First-principles data

[r²SCAN] GdNi₂Ge₂ in I4/mmm, No. 139: bulk modulus = 126 GPa